Computed values

rhombohedral CrRbSe₂ (R3m) by r2SCAN meta-GGA → constant-volume heat capacity (Cv, 50 K) 35.6 J/(mol K), constant-volume heat capacity (Cv, 100 K) 69.6 J/(mol K), constant-volume heat capacity (Cv, 200 K) 90.0 J/(mol K), constant-volume heat capacity (Cv, 298 K) 95.2 J/(mol K), constant-volume heat capacity (Cv, 600 K) 98.4 J/(mol K), constant-volume heat capacity (Cv, 1000 K) 99.2 J/(mol K)
AlB2 (P6/mmm) by r²SCAN, quasi-harmonic to first order, at constant pressure, with the electrons' part, if any → heat capacity at constant pressure at 300 K (r2SCAN) 48.9 J/(mol K); vs observed: heat capacity 43.64 J/(mol K) (AlB2 type)
hexagonal niobium disulfide (NbS2) (P6̄m2), at a pressure of 4 GPa by PBEsol+DMFT → electronic specific-heat coefficient γ 7.161 mJ/(mol K²); vs observed: NbS2 (phase not stated) at ambient pressure: Sommerfeld coefficient 10.71 mJ/(mol K²)
orthorhombic Al₆Cu₅Ir (Immm) by r2SCAN meta-GGA → convex hull distance ΔE_hull 40 meV atom⁻¹, cohesion energy 4.38 eV per atom, total DOS at the Fermi energy 0.18 per eV per atom, Sommerfeld constant without mass enhancement 5.2 mJ/(mol K²), D_calc 7.15 g/cm^3, formation energy with SOC -0.360 eV per atom
orthorhombic MgNa₂SiO₄ (Pna2₁) by r2SCAN meta-GGA → constant-volume heat capacity (Cv, 50 K) 21.6 J/(mol K), constant-volume heat capacity (Cv, 100 K) 60.8 J/(mol K), constant-volume heat capacity (Cv, 200 K) 114.4 J/(mol K), constant-volume heat capacity (Cv, 298 K) 144.0 J/(mol K), constant-volume heat capacity (Cv, 600 K) 180.0 J/(mol K), constant-volume heat capacity (Cv, 1000 K) 192.0 J/(mol K)
monoclinic Y₆AsP₂Se₃ (C2/m) by r2SCAN meta-GGA → convex hull distance ΔE_hull 0.0 meV atom⁻¹, cohesion energy 5.52 eV per atom, total DOS at the Fermi energy 0.33 per eV per atom, Sommerfeld constant without mass enhancement 9.4 mJ/(mol K²), D_calc 5.28 g/cm^3
Mg3VH7 (P63/mmc) by r2SCAN meta-GGA → convex hull distance ΔE_hull 87 meV atom⁻¹, cohesion energy 2.56 eV per atom, total DOS at the Fermi energy 0.09 per eV per atom, Sommerfeld constant without mass enhancement 2.3 mJ/(mol K²), D_calc 2.04 g/cm^3
orthorhombic Pt₂La (Cmcm) by r2SCAN meta-GGA → convex hull distance ΔE_hull 29 meV atom⁻¹, cohesion energy 6.24 eV per atom, total DOS at the Fermi energy 0.41 per eV per atom, Sommerfeld constant without mass enhancement 2.85 mJ/(mol K²), D_calc 13.82 g/cm^3, formation energy with SOC -1.098 eV per atom; vs observed: Pt2La (Fd-3m): Sommerfeld coefficient 1.17 mJ/(mol K²) (low-temperature heat capacity)